Simulation summary

Crystal & Symmetry & Functional & Cell volume V [Å³] & Number of formula units Z & Volume per atom [Å³] \\
\hline
NaInP2Se6 & P-31c & r2SCAN & 532.8 & 2 & 26.64 \\